{"compound": "monoclinic Ga3Al8", "space_group": "C2/m", "method": "DFT (r2SCAN)", "states at the Fermi level [per eV per atom]": 0.36}
{"compound": "orthorhombic CaYAl6", "space_group": "Pmm2", "method": "DFT (r2SCAN)", "states at the Fermi level [per eV per atom]": 0.40}